Simulation summary

Al-Y-Si-Hf-O glass (cation ratio Al:Y:Si:Hf = 45:24:19:12) by r²SCAN+rVV10 (remark: a learned potential made the glass) => high-frequency dielectric constant 3.17, ε(0) 11.1